DFT results

[evGW0@r2SCAN] strontium lithium antimonide SrLiSb (#187), using the SrLiBi cell parameters: computed band gap = 1.2 eV
[r2SCAN meta-GGA] Nb2Se3/SiGe(110): interface energy = 0.90 J/m²
[r2SCAN+rVV10] Sb2TeS5 (#63): layer ionisation energy = 5.85 eV, layer electron affinity = 4.91 eV, layer thickness between outermost nuclei = 5.69 Å, layer spacing in the crystal = 7.19 Å, shortest contact between layers = 3.18 Å
[HSE06 hybrid DFT] CuC2O2N2H10Cl2 (P-1): computed band gap = 3.5 eV